{"compound": "Tl2CdGeTe4", "space_group": "I-42m", "method": "r2SCAN+rVV10", "density [g/cm³]": 7.24, "cohesive energy [eV/atom]": 2.84}
{"compound": "cubic aluminum phosphide", "method": "r2SCAN+rVV10", "density [g/cm³]": 2.35, "energy above competing phases [meV/atom]": -561, "cohesive energy [eV/atom]": 4.37, "observed": "density 2.42 g/cm³ (zincblende, 298 K), cohesive energy 4.26 eV per atom (bulk 3D crystal)"}
{"compound": "SnSi3C4", "space_group": "P3m1", "system": "N substituting for C (site 3 of 4), 6.25% N", "method": "DFT (PBE)", "calculated widest gap near the Fermi level [eV]": 0.337, "calculated gap between filled and empty levels [eV]": 0.000}
{"compound": "Co3Te2O10", "space_group": "C2/m", "method": "r2SCAN+U+rVV10", "largest atomic moment [μB]": 2.57, "magnetisation [T]": 0.00, "lead of parallel spins over the best other order [meV per magnetic atom]": -5.7}